Simulation summary

Within r2SCAN shifted to the HSE06 gap, RuOsP4 (P2/m, no. 10) is found to have a calculated absorption onset relative to the band gap of 0.64 eV, a direct optical absorption onset E_onset at 10 μm⁻¹ of 2.29 eV, a direct absorption coefficient at 589 nm of 7.3 per μm and an ideal solar cell efficiency for a 0.5 μm thick absorber with direct absorption only of 15.1 %. northupite (Na3Mg(CO3)2Cl) was studied in r2SCAN meta-GGA, where its E_f equals -2.05 eV/atom. Within r2SCAN meta-GGA, chromium monosulfide (P6_3/mmc, no. 194) is found to have an E_f of -0.89 eV/atom. As measured, CrS (phase not stated) has a formation enthalpy of -155.7 kJ/mol (298 K). Ga2Se2Te (I4_1md, no. 109) (+1% [001] uniaxial strain) was studied in HSE06 hybrid DFT, where its calculated electronic band gap equals 2.62 eV. Within DFT (PBEsol), Hf at the Ta position in MgTaRh2 (P4/mmm, no. 123) (on 1 of 8 sublattice sites) is found to have a unit-cell parameter a of 3.173 Å, a lattice parameter c of 6.138 Å, a mean dopant–neighbour distance over the 8 closest atoms of 2.717 Å and a relative variation of the volume per atom of 0.768 %. Cs3LiPu2S6 (C2/m, no. 12) was studied in r2SCAN+rVV10 shifted to the HSE06 gap, where its calculated absorption onset relative to the band gap equals 0.18 eV, its direct optical absorption onset E_onset at 10 μm⁻¹ equals 2.07 eV, its direct absorption coefficient at 589 nm equals 11 per μm and its ideal solar cell efficiency for a 0.5 μm thick absorber with direct absorption only equals 22.0 %. Within r2SCAN meta-GGA, HfTiCu (P4/mmm) is found to have a N(EF) of 0.49 per eV per atom. Within r2SCAN meta-GGA, KC2N3 (P21/c) is found to have a conduction-band effective mass of 19.00 mₑ. Within r2SCAN meta-GGA, Ba6Au3In (P21/m) is found to have a worst-axis ρ0λ of 74.2 ×10⁻¹⁶ Ω m². Ti3B3N (Cmcm, no. 63) was studied in r2SCAN meta-GGA, where its electric field gradient Vzz at N equals -2.45 ×10²¹ V/m², its asymmetry parameter of the electric field gradient at N equals 0.25, its modulus of the nitrogen nuclear quadrupole coupling e²Qq/h equals 1.21 MHz and its highest zero-field quadrupole resonance frequency of the N nuclei equals 0.986 MHz. V5Se4 (C2/m, no. 12) was studied in r2SCAN meta-GGA, where its rms vibrational amplitude of vanadium along a single axis at T = 298 K equals 0.078 Å and its rms vibrational amplitude of selenium along a single axis at T = 298 K equals 0.079 Å. Within r2SCAN+rVV10, the PbSe(100)/InGaSb2(100) [zincblende (110)] interface is found to have an ideal work of separation (W_sep) of 0.514 J/m2 and a shortest nearest-neighbour distance across the interface of 2.78 Å.